V4GaGeN2 in P-6m2 was studied in r²SCAN, where its average volume per atom equals 11.8 Å3/atom.